| Crystal | Space group | System | Theory | Result |
|---|---|---|---|---|
| Ag6W3O8(TeO3)4 | C2/c | interstitial W | r2SCAN with HSE06 band edges | number of unpaired electrons in the +6 charge state 0.00; number of unpaired electrons in the +2 charge state 0.00; number of unpaired electrons in the +1 charge state 1; number of unpaired electrons in the 0 charge state 0.00 |
| orthorhombic Sr2Mn2O5 | Pbam | - | HSE06 | computed band gap 3.15 eV |